First-principles data

With r²SCAN, we obtain for a random substitutional alloy of Al0.25Mn0.75B2 [P6/mmm] a volume of 8.1 Å³/atom.

Calculations on La4Sn2O [P21/m] with r²SCAN yield a logarithmic volume derivative of the magnetic moment of 0.44 and a B of 46.8 GPa.

Calculations on the Zr-Ni-Ir compound ZrNiIr [P6_3/mmc] with r²SCAN yield an incompressibility of 221 GPa.

Calculations on F11 Fe6 O1 [P1] with r2SCAN+U yield a C45 of -1.6 GPa, a C46 of -4.9 GPa and a C56 of 23.0 GPa.

With r2SCAN+rVV10, we obtain for amorphous Zr44La22Si20Hf14 oxide (remark: a learned potential made the glass; this method failed its lab check; its conductivities tend to be low) a 600 K thermal conductivity by the Allen-Feldman (AF) method of 0.905 W/(m·K).

Calculations on marinite Li2Co(SO4)2 with r2SCAN+U yield a ΔEf of -1.86 eV/atom.

Calculations on C12H11ClN4O2 [P-1] with r2SCAN+rVV10 yield an average Bader volume of C of 9.1 Å3, an average Bader volume of H of 6.3 Å3, an average Bader volume of O of 16.9 Å3, an average Bader volume of N of 12.5 Å3 and an average Bader volume of Cl of 32.3 Å3.

With GGA-PBEsol, we obtain for the (10-10) surface plane of U-Pd-Ga compound UPdGa [P-62m] (film thickness 17.6 Å) an average nearest-neighbor distance of 2.685 Å, a vertical distance between the film's topmost and bottommost nuclei of 16.06 Å and a shortest interatomic distance d_min of 2.575 Å.